Computed values

DFT-r2SCAN gives K2TcF6 in P-3m1 a S_vib at 50 K of 30.6 J/(mol K), a S_vib at 100 K of 90.9 J/(mol K), a S_vib at 200 K of 191.7 J/(mol K), a S_vib at 298 K of 263.7 J/(mol K), a S_vib at 600 K of 407.7 J/(mol K) and a S_vib at 1000 K of 519.3 J/(mol K).
DFT-r2SCAN gives C1b MnPtSn a heat capacity at constant volume (50 K) of 27.9 J/(mol K), a heat capacity at constant volume (100 K) of 54.6 J/(mol K), a heat capacity at constant volume (200 K) of 68.7 J/(mol K), a heat capacity at constant volume (298 K) of 72.0 J/(mol K), a heat capacity at constant volume (600 K) of 74.1 J/(mol K) and a heat capacity at constant volume (1000 K) of 74.7 J/(mol K).
DFT-r2SCAN predicts that C₂GeInV₄ in P-6m2 has a hull distance of 23 meV atom⁻¹, an E_coh of 5.51 eV/atom, a N(E_F) of 0.52 per eV per atom, an unrenormalised electronic heat capacity coefficient of 9.76 mJ/(mol K²) and a density ρ of 6.91 g/cc.
DFT-r2SCAN gives B2 GaRu a S_vib at 50 K of 5.0 J/(mol K), a S_vib at 100 K of 20.4 J/(mol K), a S_vib at 200 K of 47.0 J/(mol K), a S_vib at 298 K of 65.2 J/(mol K), a S_vib at 600 K of 99.0 J/(mol K) and a S_vib at 1000 K of 124.2 J/(mol K).